Calculated properties

crystal; symmetry; theory; B0 [GPa]
Zr13Fe2; P-1; r²SCAN; 92
Sc2CrMoN4; Cc; r²SCAN+U; 229
LaPt; Cmcm; r²SCAN; 90
Hg2BeTe3; Cmc2_1; r²SCAN; 45
Ag3Zn2F8; C2/m; r²SCAN; 29
ScNb(BO3)2; R-3; r²SCAN; 182
C13H18N2O; P2_1; r²SCAN+rVV10; 11
Cs2PbCl4Br2; I4/mmm; DFT-LDA; 20
CrAu2Pd; P4/mmm; MACE-MPA-0 (machine-learned potential); 140
PdSe2S2; P-1; r²SCAN; 41
CdCN2; C2/m; PET-OMAD-S (machine-learned potential); 92
Pd5AlI2; I4/mmm; r²SCAN+rVV10; 40